NiMn₄O₈ in No. 12 / r2SCAN+U / energy above hull: 61 meV/atom / density: 4.63 g/cm³